DFT results

crystal  space group  functional  constant-volume specific heat capacity at 298 K [J/(g K)]
orthorhombic Cs2LiLa(BO3)2  Pbcm  DFT-r2SCAN  0.402
rhombohedral Sr3InRhO6  R-3c  DFT-r2SCAN  0.395
triclinic BaFe(BO3)2  P-1  r²SCAN+U  0.532
La3AgSiS7  P63  DFT-r2SCAN  0.348
rhombohedral Mg2FeTaO6  R3  r²SCAN+U  0.489
rhombohedral BaHgO2  R-3m  DFT-r2SCAN  0.235
CaTi5O11  Pnma  DFT-r2SCAN  0.694
CsBrF  I4/mmm  r²SCAN+rVV10  0.312
In2CrVO6  R3  r²SCAN+U  0.446